Calculated properties

[r2SCAN+rVV10] Y2ZnSn (P21/m): unit cell volume (Z = 2) = 204.1 Å³, volume per atom = 25.51 Å³